First-principles data

rhombohedral lanthanum gallate (R-3c) was studied in r2SCAN, where its elastic compliance sum S11 + S12 at 0 K equals 2.59 1/TPa, its elastic compliance constant s13 at T = 0 K equals -0.82 1/TPa and its elastic compliance constant s33 at T = 0 K equals 3.60 1/TPa.
ordered GeTe0.25Se0.75 (R3m) was studied in r²SCAN+rVV10, where its elastic compliance sum S11 + S12 at 0 K equals 13.2 1/TPa, its elastic compliance constant s13 at T = 0 K equals -10.8 1/TPa and its elastic compliance constant s33 at T = 0 K equals 48.7 1/TPa.
Within r2SCAN, BaCu2O3 (Cmmm) is found to have an elastic compliance constant s11 at T = 0 K of 6.00 1/TPa, an elastic compliance constant s22 at T = 0 K of 5.24 1/TPa, an elastic compliance constant s33 at T = 0 K of 11.0 1/TPa, an elastic compliance constant s12 at T = 0 K of -2.45 1/TPa, an elastic compliance constant s13 at T = 0 K of -1.16 1/TPa and an elastic compliance constant s23 at T = 0 K of -1.45 1/TPa.
cobalt distannide (CoSn2) (I4/mcm) was studied in r2SCAN, where its elastic compliance sum S11 + S12 at 0 K equals 4.34 1/TPa, its elastic compliance constant s13 at T = 0 K equals -1.22 1/TPa and its elastic compliance constant s33 at T = 0 K equals 6.24 1/TPa.